* Zn2GaCr3Te8 (R-3m): r2SCAN+rVV10 vibrational free energy (50 K) 25 meV/atom, vibrational free energy (100 K) 20 meV/atom, vibrational free energy (200 K) -4 meV/atom, vibrational free energy (298 K) -38 meV/atom, vibrational free energy (600 K) -188 meV/atom, vibrational free energy (1000 K) -447 meV/atom
* ScBiS2 (C2/c), -1.6% uniaxial strain along [010]: MACE-MPA-0 (machine-learned potential) lowest optical phonon at the zone centre (negative if imaginary) 37.50 cm⁻¹
* Lu2Si2O7(010) (C2/m)/CdTe(110) (F-43m) interface: r2SCAN+rVV10 work of separation 0.69 J/m², shortest distance across 2.29 Å, interface dipole -1.86 eV
* BaZnOSe (P63mc): DFT (r2SCAN) shear modulus 25 GPa, Young's modulus 66 GPa
* Ti3Si (P63/mmc): DFT (r2SCAN) interband ε2 (3 eV) 12, interband ε2 (5 eV) 9.1
* LaScPt2Sn2 (P-3m1): DFT (r2SCAN) nearest neighbours (Pt–Sn) 2.66 Å, nearest neighbours (Sc–Pt) 3.00 Å, nearest neighbours (La–Sn) 3.41 Å
* MgSiN2 (Pmc21): r2SCAN, of the electrons alone, at long wavelengths birefringence 0.053, refractive index 2.029
* Ni4V2O9 (P-3c1): r2SCAN+U theoretical band gap 1.30 eV